Simulation summary

Formula; Space group; System; Functional; E_vac − E_F [eV]
Si4V3Zr2 (30-2); P21/c, #14; -; DFT-r2SCAN; 4.04
As2MnMo (011); Pmn21, #31; outermost layer As, subsurface As and 2 Mo; DFT-r2SCAN; 4.74
AsCePd (10-12); P63/mmc, #194; -; DFT-r2SCAN; 3.44
ZnSnSbAs; R3m; (10-11) surface, ending in half a plane of Zn over Sb; r2SCAN+rVV10; 4.54